Computed values

Within PET-MAD-S 1.6 (machine-learned potential), Mg2CdZnSe4 (space group Cm) is found to have a volume of the conventional unit cell (16 atoms) of 415.1 Å³.
Pt2S3Se5Sn2 (space group #6) was studied in r2SCAN+rVV10, where its volume of the conventional unit cell equals 279.1 Å³, its number of formula units Z equals 1 and its volume per atom equals 23.26 Å³.
InGa2AlSe6 (space group C2/c) was studied in DFT-r2SCAN (remark: doubtful: a label or description may not fit the structure that was computed), where its volume of the conventional unit cell equals 958.0 Å³, its number of atoms in the cell equals 40 and its volume per atom equals 23.95 Å³.
Within DFT-r2SCAN, Ag2Te4O11 (space group P-1) is found to have a volume of the conventional unit cell of 449.5 Å³ and a number of formula units Z of 2.
CsLiPo2Zn (space group #119) was studied in r2SCAN+rVV10, where its volume of the conventional unit cell (Z = 2) equals 328.9 Å³.
B3BaC3FGd (space group #64) was studied in DFT-r2SCAN, where its volume of the conventional unit cell equals 884.9 Å³, its number of atoms in the cell equals 72 and its volume per atom equals 12.29 Å³.
Within revPBE, Ni4AgCuSn2 (space group R-3m) is found to have a volume of the conventional unit cell (hexagonal axes, 24 atoms) of 349.9 Å³ and a volume per atom of 14.58 Å³.
O4SiSn (space group #46) was studied in MACE-MPA-0 (machine-learned potential), where its volume of the conventional unit cell equals 575.7 Å³ and its number of formula units Z equals 4.
CdBe4Te5 (cadmium beryllium telluride) (space group #115) was studied in r2SCAN+rVV10, where its volume of the conventional unit cell equals 494.2 Å³, its number of atoms in the cell equals 20 and its volume per atom equals 24.71 Å³.
Nb2MoO8 (niobium molybdenum oxide) (space group #12) was studied in DFT-r2SCAN, where its volume of the conventional unit cell equals 304.0 Å³ and its number of atoms in the cell equals 22.
Within DFT-PBEsol, BiNbTe4 (space group Imma) is found to have a volume of the conventional unit cell (Z = 4) of 779.2 Å³.
RbSn3 (space group P63/mmc) was studied in r2SCAN+rVV10, where its volume of the conventional unit cell (8 atoms) equals 279.2 Å³ and its volume per atom equals 34.90 Å³.